{"compound": "LaNdH2I4", "space_group": "P-6m2, hexagonal", "method": "r2SCAN+rVV10", "atomic volume [Å³ per atom]": 29}
{"compound": "ScMnPt2", "space_group": "P4/mmm, tetragonal", "system": "(001) in-plane biaxial strain of -1.2%", "method": "WC", "calculated E_gap [eV]": 0.0}